DFT results

Within r2SCAN+rVV10, Pm-3m MgPd(110) on a Cmc21 Bi2SiO5(110) substrate (remark: this method failed a lab check: work of separation) is found to have a work of separation of 1.81 J/m². P-3m1 Ti2O(0001) on a Pnma HfSi(001) substrate was studied in r2SCAN+rVV10, where its work of separation equals 3.87 J/m², its shortest distance across equals 2.56 Å and its contact potential equals 0.97 eV. Imm2 Cu2SnTe3(010) on a Pnma GdAlO3(001) substrate was studied in r2SCAN+rVV10 (remark: this method failed a lab check: work of separation), where its work of separation equals 0.42 J/m². P63/mmc MoSe2(0001) on C2/m AlNbO4(001) was studied in r2SCAN+rVV10, where its work of separation equals 0.387 J/m², its shortest distance across equals 3.21 Å and its interface dipole equals -0.0536 eV. Within r2SCAN+rVV10, I4/m Ti5Te4(110) on an I-42d CdSnAs2(110) substrate (remark: this method failed a lab check: work of separation) is found to have a work of separation of 0.88 J/m². Fm-3m BaSe(100) on a R-3m RbSmO2(10-14) substrate was studied in r2SCAN+rVV10, where its work of separation equals 0.464 J/m², its shortest distance across equals 2.60 Å and its interface dipole equals 0.804 eV. Within r2SCAN+rVV10, Fddd Sc2S3(001) on a Fm-3m Ar(110) substrate is found to have a work of separation of 0.24 J/m², a shortest distance across of 3.04 Å and an interface dipole of 0.73 eV. Within r2SCAN+rVV10, Pnma SnSe(100) on a F-43m BN(110) substrate is found to have a work of separation of 0.37 J/m², a shortest distance across of 3.10 Å and an interface dipole of -0.13 eV. Within r2SCAN+rVV10, F-43m CuI(110) on a F-43m ZnTe(110) substrate is found to have a work of separation of 0.69 J/m², a shortest distance across of 2.52 Å and an interface dipole of 0.01 eV. R3m NiS(02-21) on I4/mmm Ca2ZnN2(001) was studied in r2SCAN+rVV10 (remark: this method failed a lab check: work of separation), where its work of separation equals 1.18 J/m². P-62m TaN(10-11) on P21/m ZrSe3(001) was studied in r2SCAN+rVV10 (remark: this method failed a lab check: work of separation), where its work of separation equals 1.20 J/m². Within r2SCAN+rVV10, P63/mmc Ti3Al(0001) on a R-3c Ga2O3(0001) substrate (remark: this method failed a lab check: work of separation) is found to have a work of separation of 2.41 J/m². Within r2SCAN+rVV10, R3m GeTe(11-20) on a R-3m CuInO2(01-12) substrate is found to have a work of separation of 0.79 J/m², a shortest distance across of 2.02 Å and an interface dipole of 0.39 eV. Pnma BaCO3(101) on a Cmc21 Ge2ON2(110) substrate was studied in r2SCAN+rVV10, where its work of separation equals 1.35 J/m², its shortest distance across equals 1.86 Å and its interface dipole equals -1.62 eV. P6/mmm LaZn5(0001) on a P63/mmc Ti2AlC(0001) substrate was studied in r2SCAN+rVV10, where its work of separation equals 4.23 J/m², its shortest distance across equals 2.70 Å and its contact potential equals -0.01 eV. P-31m BaSb2O6(10-12) on a Fddd Sc2S3(001) substrate was studied in r2SCAN+rVV10, where its work of separation equals 1.02 J/m², its shortest distance across equals 1.89 Å and its interface dipole equals 0.22 eV. P42/mnm GeO2(110) on an I-42d CuGaSe2(101) substrate was studied in r2SCAN+rVV10, where its work of separation equals 0.79 J/m², its shortest distance across equals 1.96 Å and its interface dipole equals 0.60 eV. Within r2SCAN+rVV10, Pa-3 RuSe2(100) on a Fm-3m SrO(100) substrate is found to have a work of separation of 0.449 J/m², a shortest distance across of 3.28 Å and an interface dipole of 0.917 eV. Within r2SCAN+rVV10, Pbcn CaB2O4(001) on a R3m MoS2(0001) substrate is found to have a work of separation of 0.288 J/m², a shortest distance across of 2.98 Å and an interface dipole of 0.0905 eV. Within r2SCAN+rVV10, I4/mmm Rb2HgO2(001) on a F-43m InSb(100) substrate is found to have a work of separation of 0.19 J/m², a shortest distance across of 3.82 Å and an interface dipole of -0.71 eV. P-62m Pt2Ge(10-10) on a Fm-3m NdTe(100) substrate was studied in r2SCAN+rVV10, where its work of separation equals 2.20 J/m², its shortest distance across equals 2.88 Å and its contact potential equals 1.94 eV. Within r2SCAN+rVV10, Im-3m Cr(110) on a P63/mmc Ta2GaC(0001) substrate, coincidence cell 2 is found to have a work of separation of 5.20 J/m², a shortest distance across of 2.66 Å and a contact potential of -0.163 eV. Pnma Ir2Si(001) on a Pnma Sr2Ge(001) substrate was studied in r2SCAN+rVV10 (remark: this method failed a lab check: work of separation), where its work of separation equals 2.26 J/m². Fm-3m K2O(111) on a P63/mmc WSe2(0001) substrate was studied in r2SCAN+rVV10, where its work of separation equals 0.331 J/m², its shortest distance across equals 3.25 Å and its interface dipole equals -2.03 eV.